r²SCAN run on Sc2VFe3 (P63/mmc) finished: cell volume per atom = 15 Å^3/atom
r²SCANh run on ordered CuGaS₀.₅Te₁.₅ (No. 5) finished: cell volume per atom = 25 Å^3/atom
r²SCAN run on Co₂Mn₀.₇₅Zr₀.₂₅Sn (No. 225), randomly mixed alloy finished: cell volume per atom = 14 Å^3/atom
r²SCAN run on Fe6IrPt (P4/mmm) finished: cell volume per atom = 13 Å^3/atom